## C11H12N2O (space group P2_1)
r2SCAN+rVV10 results
unit cell volume: 454.5 Å³
number of formula units Z: 2

## BaSrHfS4 (space group P2_1/m)
HSE06 results
unit cell volume: 410.4 Å³
number of atoms in the cell: 14
volume per atom: 29.32 Å³

## Ir2CuMg (space group Cmm2)
PET-OMAD-S (machine-learned potential) results
unit cell volume (8 atoms): 113.3 Å³
volume per atom: 14.17 Å³

## Mg2Si (space group Fm-3m)
PET-OMat-S (machine-learned potential) results
unit cell volume (12 atoms): 258.0 Å³

## LaIrGa5 (space group P4/mmm)
HSE03 results
unit cell volume (7 atoms): 137.0 Å³

## CoGa3 (space group P4_2/mnm)
SOGGA results
unit cell volume: 239.2 Å³
number of formula units Z: 4

## Al4P2AsSb (space group Cm)
GFN1-xTB (tight binding) results
unit cell volume: 354.3 Å³
number of formula units Z: 2

## TaMo7 (space group Immm)
PBEsol results
unit cell volume (16 atoms): 249.3 Å³

## Mg2NiCu3 (space group R-3m)
r2SCAN results
unit cell volume (hexagonal axes): 246.7 Å³
number of atoms in the cell: 18

## YPd2Sn2 (space group I4/mmm)
PBEsol results
unit cell volume (Z = 2): 214.4 Å³

## YbB12 (ytterbium dodecaboride) (space group Fm-3m)
r2SCAN+rVV10 results
unit cell volume: 414.4 Å³
number of formula units Z: 4
volume per atom: 7.970 Å³

## AuAg2In3 (space group Amm2)
WC results
unit cell volume: 242.3 Å³
number of formula units Z: 2

## WCo2Zn (space group P4/mmm)
LDA results
unit cell volume (Z = 1): 46.86 Å³

## Cs2GeTe3 (space group C2/m)
HSE06 results
unit cell volume (24 atoms): 1159 Å³
volume per atom: 48.28 Å³

## TiNbSi4 (space group P21/m)
PBEsol results
unit cell volume (12 atoms): 171.5 Å³

## IrB (iridium monoboride) (space group P-6m2)
PBEsol results
unit cell volume (2 atoms): 21.28 Å³

## NiAl5 (space group C2/m)
LDA results
unit cell volume: 170.5 Å³
number of formula units Z: 2

## Tl2HfBr2I4 (space group C2/m)
HSE06 results
unit cell volume (Z = 2): 732.1 Å³
volume per atom: 40.67 Å³

## SrNiSiGe2 (space group Fmm2)
HSE12s results
unit cell volume (Z = 4): 363.0 Å³
volume per atom: 18.15 Å³

## SrBaCu2As2 (space group P-3m1)
PET-OMat-S (machine-learned potential) results
unit cell volume: 145.2 Å³
number of formula units Z: 1

## Na5SbO5 (space group C2/m)
HSE06 results
unit cell volume (22 atoms): 287.5 Å³

## Sr4ZrN4 (space group P-1)
r2SCAN results
unit cell volume (18 atoms): 355.5 Å³

## RhPt2Zn (space group P4/mmm)
r2SCAN results
unit cell volume: 57.80 Å³
number of formula units Z: 1

## Pd3PtGe2Si2 (space group Pm)
PBEsol results
unit cell volume: 122.2 Å³
number of formula units Z: 1

## Li2La4Pd3Pt3 (space group I4/mmm)
PBEsol results
unit cell volume (Z = 2): 488.7 Å³

## MgLa3O (space group Pm-3m)
r2SCAN results
unit cell volume (5 atoms): 134.2 Å³

## ZrTiPdPtSi2 (space group I2_12_12_1)
r2SCAN+D3(BJ) results
unit cell volume: 421.2 Å³
number of formula units Z: 4

## C1b MnPtSb
r2SCAN results
unit cell volume: 239.8 Å³
number of formula units Z: 4

## Ta4Pd (space group Fmmm)
r2SCAN results
unit cell volume: 346.5 Å³
number of formula units Z: 4

## LuNbO4 (lutetium niobate) (space group P2/c)
r2SCAN results
unit cell volume (12 atoms): 141.9 Å³

## Zr2VMo2 (space group R-3m)
r2SCAN+SOC results
unit cell volume (hexagonal axes): 262.5 Å³
number of atoms in the cell: 15
volume per atom: 17.50 Å³

## ordered In0.5Ga0.5P0.75As0.25 (space group P3m1)
HSE03 results
unit cell volume (8 atoms): 190.0 Å³